First-principles data

formula & symmetry & method & remark & magnetic moment [μB/formula unit] \\
\hline
Cu$_{2}$In$_{2}$SiS$_{6}$ & Cc & r²SCAN & - & 0.00 \\
Fe$_{6}$UGe$_{6}$ & P6/mmm & r²SCAN & another spin order may be lower & 16.01 \\